Computed values

r2SCAN+rVV10 run on BiAsSe (No. 62) finished: RMS atomic displacement (Bi, a axis, 298 K) = 0.117 Å, root-mean-square displacement of bismuth atoms along b at 298 K = 0.101 Å, rms vibrational amplitude of bismuth in the c direction at 298 K = 0.125 Å, RMS atomic displacement (As, a axis, 298 K) = 0.122 Å, root-mean-square displacement of arsenic atoms along b at 298 K = 0.100 Å, rms vibrational amplitude of arsenic in the c direction at 298 K = 0.109 Å
r2SCAN+rVV10 run on 1L ZrS2/Sb(0001) interface finished: unrelaxed interfacial cleavage energy = 0.283 J m⁻², interfacial separation d_int = 3.268 Å, work function Φ of the contact = 4.204 eV
r2SCAN+rVV10 run on UTe4Br5 (011) (No. 2), top layer Br, then U finished: occupied surface-state energy relative to the VBM = 0.12 eV, scalar surface stress ½ Tr f (positive if tensile) = 0.0 N/m
DFT-r2SCAN run on Y3AlO6 (No. 148) finished: mean longitudinal optical phonon energy = 79 meV
DFT-r2SCAN run on Sc3PdSe (No. 63) finished: ε2^inter(3 eV) = 9.3, ε2^inter(5 eV) = 7.3
r2SCAN with HSE06 band edges run on CaB4S7 (No. 31), B_S, site 4b at 0.24 0.84 0.51, in the growth that favours it most (remark: further charges may be stable) finished: defect formation energy with EF halfway between the VBM and CBM = 2.16 eV
r2SCAN+rVV10 run on RbCe2SbS8 (No. 8) finished: E above hull = 4 meV/atom, cohesive energy (E_coh) = 4.43 eV atom⁻¹, mass density = 3.98 g/cm^3, formation energy with SOC = -1.356 eV atom⁻¹
r2SCAN+SOC run on WMo2Ru3 (No. 187), Mo_W (q = 0), 54-atom cell, from the pure elements (remark: doubtful: it includes the strain energy of another functional's geometry) finished: E_f = -0.08 eV
DFT-r2SCAN run on KNaCdO2 (C2/c) finished: G-modulus = 14 GPa, elastic modulus = 39 GPa
PET-OMat-S (machine-learned potential) run on TbPtP (P-6m2) finished: formation energy from the elements = -1.37 eV atom⁻¹
r2SCAN+rVV10 run on In4SeS2 (No. 166) finished: volume per atom = 24.1 Å3/atom
DFT-r2SCAN run on Cr3TaS8 (No. 166) finished: net magnetization = 0.59 μB per atom
DFT-r2SCAN run on Y2CoGe6 (No. 38) finished: number of 4p electrons per germanium atom in filled states = 2.7, centre of gravity of the occupied Ge 4p states with respect to the Fermi energy = -3.16 eV
r2SCAN+U run on Cr7TiO12 (No. 1) finished: VB effective density of states at 300 K = 1.1e+21 cm^-3, energy offset ΔE to the next same-spin valence band = 1.75 eV, magnitude of the VBM offset between spin channels = 1.72 eV
r2SCAN+rVV10 run on RbSnF3 (No. 59) finished: hole density-of-states effective mass = 5.5 m_e, VB effective density of states at 300 K = 3.3e+20 cm^-3, energy separation between the two highest valence bands = 0.23 eV
r2SCAN+D3(BJ) run on TiPt2Se4Te2 (No. 164), +2% uniaxial strain along [11-20], other dimensions held finished: calculated VBM–CBM gap = 0.00 eV